crystal & space group & theory & remark & mean phonon thermal conductivity κph at a temperature of 300 K [W/(m K)] & κl,avg (300 K, no isotope scattering) [W/(m K)] \\
\hline
beta-HgS & F-43m & DFT (PBEsol) & doubtful & 1.717 & 1.723 \\